rhombohedral Sc₂TeSe (space group No. 160); r2SCAN meta-GGA; unit-cell volume (hexagonal axes, 12 atoms): 273.2 Å³